At the PET-OMat-S (machine-learned potential) level, tetragonal Co2MgNNi (space group P4/mmm) shows an elastic constant C44 of 64.26 GPa, a Poisson's ratio (Hill average) of 0.280, a longitudinal speed of sound in a polycrystal of 6.349 km/s, a transverse speed of sound in a polycrystal of 3.509 km/s and an elastic Debye temperature of 523.8 K.
According to PET-OMat-S (machine-learned potential), Ti2NbIn (space group P4/mmm) has an elastic constant C44 of 65.94 GPa, a Poisson's ratio (Hill average) of 0.331, a longitudinal speed of sound in a polycrystal of 4.789 km/s, a transverse speed of sound in a polycrystal of 2.405 km/s and an elastic Debye temperature of 303.1 K.
At the MACE-MPA-0 (machine-learned potential) level, hexagonal Ge6Ni6V (space group P6/mmm) (fixed HfNi6Ge6 cell) shows an elastic constant C44 of 41.68 GPa, a Poisson's ratio (Hill average) of 0.317, a longitudinal speed of sound in a polycrystal of 4.848 km/s, a transverse speed of sound in a polycrystal of 2.510 km/s and an elastic Debye temperature of 349.6 K.
According to MACE-MPA-0 (machine-learned potential), GaAlB2N4 (space group R3m) has an elastic constant C44 of 100.4 GPa, a Poisson's ratio (Hill average) of 0.290, a Vickers hardness (empirical estimate) of 18.68 GPa, a longitudinal speed of sound in a polycrystal of 9.856 km/s, a transverse speed of sound in a polycrystal of 5.361 km/s and an elastic Debye temperature of 875.7 K.